With r2SCAN+rVV10, we obtain for In4As3P (P-43m, cubic) a mean atomic volume of 27 A^3/atom.

Calculations on Y2Pd3ZnGa4 (P-4m2, tetragonal) with DFT (r2SCAN) yield a bulk modulus B0 of 111 GPa.

With DFT (r2SCAN), we obtain for ScNiIr2 (P4/mmm, tetragonal) a formation energy from the elements of -0.6 eV/atom.

With DFT (r2SCAN), we obtain for NdNiGa (Pnma, orthorhombic) a Drude plasma energy ħΩ_p of 2.72 eV, a Fermi velocity vF (rms) of 2.96 ×10⁵ m/s, a resistivity–mean free path product (ρλ) of 21.3 ×10⁻¹⁶ Ω m², an ωp,min of 2.66 eV, a largest principal plasma frequency of 2.79 eV and a resistivity–mean free path product along the best axis of 20.4 ×10⁻¹⁶ Ω m².

Calculations on amorphous Hf0.7Si0.3O0.8N0.8 with r2SCAN+rVV10 (remark: a learned potential made the glass) yield a material density of 8.05 g/cm^3.

Calculations on C20H11NO2 (C2/c, monoclinic) with r2SCAN+rVV10 shifted to the HSE06 gap yield a calculated onset energy in excess of the band gap Eg of 0.10 eV, an energy at which direct absorption first reaches 10 per micrometre of 2.82 eV, an α_direct at λ = 589 nm of 0.00 per μm and a photovoltaic efficiency limit of a 0.5 μm film from direct optical transitions of 6.4 %.

Calculations on Sc5MgAu6 (Immm, orthorhombic) with DFT (r2SCAN) yield a bulk modulus B0 of 107 GPa.

With hybrid DFT (HSE06), we obtain for Dy2Mo2O7 (I4_1/a, tetragonal) (remark: 4f moments left out) a size of the largest magnetic moment inside any molybdenum atomic sphere of 1.12 μ_B.

With DFT (r2SCAN), we obtain for the (301) surface of Mo4ReSi3 (I4/mcm) a surface energy γ of 2.6 J/m^2.

With DFT (r2SCAN), we obtain for Rh3Zn2Si2 (R-3m) (remark: metallic, and in good metals electrons carry most of the heat) a bulk/shear modulus ratio of 3.10, a longitudinal speed of sound of 5.51 km/s, a S-wave velocity VS of 2.62 km/s, an average sound velocity of 2.94 km/s, a Debye temperature of 363 K and a minimum lattice thermal conductivity κ_min of 1.0 W/(m·K).

With r2SCAN+rVV10, we obtain for Fm-3m lanthanum dihydride (111) on a C2/m alumina(100) substrate (remark: this method failed a lab check: work of separation) a work of separation of 0.702 J/m^2.

With DFT (r2SCAN), we obtain for TlUTeO6 (Imma, orthorhombic) a nearest-neighbour bond length d(Te–O) of 1.91 Å, a nearest-neighbour bond length d(U–O) of 2.10 Å and a nearest-neighbour bond length d(Tl–O) of 2.75 Å.

Calculations on MoSi2-type Zr2Pd (I4/mmm, tetragonal) with DFT (r2SCAN) (remark: without LO-TO splitting) yield an ω_max(Γ) of 231 cm⁻¹.

With r2SCAN+rVV10, we obtain for Fm-3m titanium nitride (100) on an I4/mcm dihafnium silicide (001) substrate a work of separation of 3.28 J/m^2, a minimum distance across the interface d_min of 2.24 Å and a contact potential difference (CPD) of -1.52 eV.

With r2SCAN+SOC, we obtain for SrCuSbOSe2 (P21/m) (remark: The undoped crystal's own electrons and holes change the coefficient by 10 μV/K or more up to 10¹⁸ per cm³ at 900 K, and the second set's often at heavier doping and lower temperature too. Those values hang on the gap, and on giving electrons and holes the same relaxation time. r2SCAN usually makes a gap too narrow. HSE06 gives these bands a gap of 1.78 eV) a Seebeck coefficient along the maximum-conductivity direction at zero doping and T = 600 K of -911 uV/K, a Seebeck coefficient along the maximum-conductivity direction at zero doping and T = 900 K of -612 uV/K and a Seebeck coefficient S of the undoped material at 600 K along the axis of second-highest conductivity of -155 uV/K.

With r2SCAN+rVV10, we obtain for amorphous P14Se47Te39 (remark: a learned potential made the glass; its conductivities tend to be high) a Cahill–Pohl κ_min at 300 K of 0.25 W/(m·K), a Cahill minimum lattice thermal conductivity κ_min at high temperature of 0.25 W/(m·K), a longitudinal speed of sound of 2.19 km/s and a shear sound velocity of 1.18 km/s.